DFT results

## hexagonal neodymium orthophosphate
r2SCAN results
mean phonon frequency (Nd): 140 cm-1
mean phonon frequency (P): 650 cm-1
mean phonon frequency (O): 501 cm-1

## Fe2CoB2 in P4/mbm
r2SCAN results
volume: 9 Å³ per atom

## Ga₂SnSrZn in Imm2
r2SCAN+SOC results
density of states within about 0.2 eV of the Fermi level: 0.189 states/eV per atom

## UFe4Si4 in I4/m
PBEsol results
remark: not the ground state
magnetic moment: 0.2 μB per atom

## GaMoO4F in P4/nmm, holes
HSE06 + SOC results
Seebeck coefficient at 900 K (doping 1e+18 per cm³): 771 μV/K
Seebeck coefficient at 900 K (doping 1e+19 per cm³): 573 μV/K
Seebeck coefficient at 900 K (doping 1e+20 per cm³): 376 μV/K
Seebeck coefficient at 900 K (doping 1e+21 per cm³): 193 μV/K

## CoIn₆ in P4/mmm, -2% uniaxial strain along [100]
BEEF-vdW results
density of states within about 0.2 eV of the Fermi level: 0.656 states/eV per atom

## HfN₆Nb₂V₃ in P312
PBEsol results
elastic constant C13: 187.1 GPa
elastic constant C33: 730.0 GPa
elastic constant C44: 241.0 GPa
largest spin moment on one atom: 0.508 μB
Poisson's ratio (Hill average): 0.237
longitudinal speed of sound in a polycrystal: 8.167 km/s

## CdCuGaS₃ in Cm, hole-type charge carriers
r2SCAN + SOC results
remark: The undoped crystal's own electrons and holes change the coefficient by 10 μV/K or more up to 10¹⁸ per cm³ at 600 K and up to 10¹⁹ at 900 K, and the second set's often at heavier doping and lower temperature too. Those values, of which some even have their sign reversed, hang on the gap, and on giving electrons and holes the same relaxation time. r2SCAN usually makes a gap too narrow. HSE06 gives these bands a gap of 1.42 eV
Seebeck coefficient at 300 K (doping 1e+18 per cm³): 588 μV/K
Seebeck coefficient at 300 K (doping 1e+19 per cm³): 390 μV/K
Seebeck coefficient at 300 K (doping 1e+20 per cm³): 194 μV/K
Seebeck coefficient at 300 K (doping 1e+21 per cm³): 40 μV/K